Calculated properties

Crystal	Space group	System	Method	Remark	Result
monoclinic ZnCdSb2	P21/c, No. 14	-	r²SCAN	-	formation energy from the elements -0.1 eV atom⁻¹
orthorhombic Zn2HgO3	Fdd2, No. 43	-	r²SCAN	-	elastic tensor component C44 37.6 GPa; elastic tensor component C55 40.3 GPa; elastic tensor component C66 13.9 GPa
monoclinic ZnNaCsS2	C2/c, No. 15	-3% [100] uniaxial strain	MACE-MPA-0+D3(BJ) (machine-learned potential)	-	cell volume per atom 26 Å³ per atom
monoclinic SnTiBa2O6	C2/m, No. 12	cell parameters taken from Ba2PbSnO6	HSE06+BSE	doubtful: the k-points may have missed a band edge, or a crossing of bands	Eb (lowest direct exciton) 0.441 eV
triclinic C8H15N3S	P-1, No. 2	-	r2SCAN+rVV10	-	per-atom electron population of the occupied S(3p) states 4.5; VBM-referenced center of mass of the occupied S 3p partial DOS -1.35 eV
tetragonal Zn9Cu2Ac	I41/amd, No. 141	(210) surface plane	r²SCAN	-	work function Φ 3.7 eV
trigonal PuInCdCl6	P-31c, No. 163	-	r2SCAN+U	-	principal EFG component Vzz at the Cd site -0.29 ×10²¹ V/m²; EFG asymmetry parameter η at the Cd site 0.28; principal EFG component Vzz at the In site -0.58 ×10²¹ V/m²; EFG asymmetry parameter η at the In site 0.53; In quadrupolar coupling constant CQ (absolute value) 10.9 MHz; highest NQR transition frequency for In 1.78 MHz
tetragonal Mn3Ti5	P4/mmm, No. 123	-	r²SCAN	-	formation energy from the elements -0.1 eV atom⁻¹